DFT results

DFT (r2SCAN) predicts that Ga$_{2}$Pt$_{3}$Mg (P6/mmm, no. 191) has a 5d orbital population per Pt atom (occupied states) of 9.1, a Pt 5d-band center vs. E$_{F}$ (occupied states) of -3.81 eV, a 4s orbital population per Ga atom (occupied states) of 1.2, a Ga 4s-band center vs. E$_{F}$ (occupied states) of -7.05 eV, a 4p orbital population per Ga atom (occupied states) of 2.2 and a Ga 4p-band center vs. E$_{F}$ (occupied states) of -4.06 eV.
r2SCAN+rVV10 gives In$_{2}$CaSb (P4/mmm, no. 123) a Fermi-level density of states g(E$_{F}$) in the presence of SOC of 0.40 per eV per atom.
r2SCAN+U gives Sr2FeTiO6 (Fm-3m) a cell volume per atom of 12 Å3/atom.
DFT (r2SCAN) gives AgPdHf$_{4}$ (P4/mmm, no. 123) a reflectance at a wavelength of 450 nm of 52 %, a reflectance at a wavelength of 550 nm of 57 %, a reflectance at a wavelength of 633 nm of 52 % and a reflectance at a wavelength of 650 nm of 52 %.
DFT (r2SCAN) predicts that Cr$_{3}$Ta$_{3}$N (Fd$\bar{3}$m, no. 227) (remark: metallic, and in good metals electrons carry most of the heat) has a B/G of 1.82, a longitudinal speed of sound of 5.90 km s⁻¹, a transverse wave speed c$_{T}$ of 3.33 km s⁻¹, an average sound velocity of 3.70 km s⁻¹, a θ$_{D}$ of 465 K and a κ$_{min}$ of 1.2 W m-1 K-1.
r2SCAN with HSE06 band edges predicts that a Ca self-interstitial in CuCaP (P6$_{3}$/mmc, no. 194) (under the most favorable growth conditions for the defect) (remark: further charges may be stable) has a defect formation energy at mid-gap of 5.21 eV.
DFT (r2SCAN) predicts that amorphous Ga0.8B0.2O1.09N0.27 on 4H-SiC (remark: a learned potential made the glass) has a dielectric layer mass density of 4.520 g/cm^3 and an insulator ε$_{∞}$ of 3.481.
hybrid DFT (HSE06) predicts that Zn vacancy in ZnGa3ON3 (P1) (site 1a at 0.16 0.82 0.25) has an ε(1-/2-) − E$_{v}$ of 1.79 eV and an E$_{c}$ − ε(1-/2-) of 0.82 eV.